DFT results

monoclinic RbK₂GdCr₂O₈ (C2, monoclinic) / r2SCAN+U shifted to the HSE06 gap / computed onset above band gap: 0.04 eV / onset of direct absorption at 10 per μm: 2.59 eV / direct absorption at 589 nm: 0.00 per μm / efficiency of an ideal solar cell 0.5 μm thick by direct absorption: 11.1 %